Simulation summary

rhombohedral PdPtSTe (space group R3m), atomically thin sheet, 2 ML by rev-vdW-DF2 -> cleavage energy E$_{cl}$ 0.65 J/m2